DFT (r2SCAN) predicts that HfScCu2Si2 (P21/m) has a cell volume V of 183.1 Å³ and a number of atoms in the cell of 12.

OFR2 predicts that Y3P2 (yttrium phosphide) (R-3m) has a cell volume V (hexagonal axes) of 384.9 Å³, a number of formula units Z of 3 and a volume per atom of 25.66 Å³.

DFT (PBEsol) gives RbLiBr2 (rubidium lithium bromide) (Immm) a cell volume V of 489.7 Å³ and a number of formula units Z of 4.

AM05+U gives GdNi4In (F-43m) a cell volume V of 339.3 Å³ and a number of formula units Z of 4.

WC gives Sc2PdSi2 (P4/mbm) a cell volume V (10 atoms) of 166.1 Å³.

r2SCAN+SOC predicts that InAu2Sb (indium gold antimonide) (Pm) has a cell volume V (4 atoms) of 87.59 Å³ and a volume per atom of 21.90 Å³.

HSE03+SOC gives YBiO2Se (Cmcm) a cell volume V of 357.7 Å³ and a number of atoms in the cell of 20.

DFT (PBE) predicts that CsHSO4 (P21/c) has a cell volume V of 502.4 Å³ and a number of atoms in the cell of 28.

r2SCAN+D3(BJ)+SOC gives LaCu2Zn4 intermetallic (I4/mmm) a cell volume V (Z = 2) of 220.4 Å³ and a volume per atom of 15.74 Å³.

DFT (r2SCAN) gives LiLa2HO3 (Immm) a cell volume V (Z = 2) of 173.7 Å³.

rSCAN predicts that CsNaTeSe (P3m1) has a cell volume V of 162.2 Å³ and a number of formula units Z of 1.

DFT (PBE) predicts that HfSi7C8 (Pm) has a cell volume V (16 atoms) of 179.9 Å³ and a volume per atom of 11.24 Å³.

SevenNet-l3i5 (machine-learned potential) gives CaMnSi2O6 (R-3) a cell volume V (hexagonal axes, Z = 3) of 395.9 Å³.

r2SCAN50 predicts that MgCd2Hg2Te5 (Imm2) has a cell volume V of 678.8 Å³ and a number of formula units Z of 2.

PET-MAD-S 1.6 (machine-learned potential) gives ordered Al0.5Ga0.5BAs2 (P-42m) a cell volume V (8 atoms) of 144.4 Å³ and a volume per atom of 18.05 Å³.

SevenNet-0 (machine-learned potential) gives AgReO4 (I41/a) a cell volume V (Z = 4) of 360.7 Å³ and a volume per atom of 15.03 Å³.

DFT (PBEsol) gives Sn2GeTe3 (C2/c) a cell volume V of 699.0 Å³ and a number of atoms in the cell of 24.

hybrid DFT (HSE06) predicts that CoNi5 intermetallic (P-6m2) has a cell volume V of 67.80 Å³, a number of atoms in the cell of 6 and a volume per atom of 11.30 Å³.

WC predicts that rhombohedral perovskite KNbO3 has a cell volume V (hexagonal axes, Z = 3) of 193.0 Å³.

DFT (PBEsol) predicts that BaAlGeH (P3m1) has a cell volume V (4 atoms) of 82.58 Å³.

WC predicts that argutite (GeO2) has a cell volume V (6 atoms) of 58.22 Å³.

DFT (r2SCAN) gives Mg2ScZn intermetallic (P4mm) a cell volume V (4 atoms) of 81.53 Å³.

DFT-LDA gives PbTiO3 (lead titanium oxide) (P4mm) a cell volume V (5 atoms) of 60.25 Å³.

DFT-LDA predicts that InGaSb2 (indium gallium antimonide) (P3m1) has a cell volume V of 122.9 Å³ and a number of formula units Z of 1.

PET-OMat-S (machine-learned potential) predicts that TiTa5C6 (titanium tantalum carbide) (P-3m1) has a cell volume V (12 atoms) of 132.9 Å³.

DFT (r2SCAN) predicts that cubic CeO2 has a cell volume V (12 atoms) of 160.8 Å³.

SevenNet-l3i5 (machine-learned potential) gives Y3Pd2Al intermetallic (P4/mmm) a cell volume V (6 atoms) of 135.0 Å³.

DFT (r2SCAN) gives Fe7ZnAs8 (Pbam) a cell volume V of 497.0 Å³, a number of atoms in the cell of 32 and a volume per atom of 15.53 Å³.

HISS gives CoRh3Fe2Ga2 intermetallic (Fmmm) a cell volume V of 423.1 Å³ and a number of atoms in the cell of 32.

DFT (PBEsol) predicts that CaAlSi (calcium aluminum silicide) (I4_1md) has a cell volume V of 258.1 Å³, a number of formula units Z of 4 and a volume per atom of 21.51 Å³.

DFT (PBEsol) gives SbSeS (R3m) a cell volume V (hexagonal axes) of 215.4 Å³ and a number of atoms in the cell of 9.

DFT (PBE) predicts that LiAlSi2N4 (Pmn2_1) has a cell volume V of 157.9 Å³, a number of formula units Z of 2 and a volume per atom of 9.870 Å³.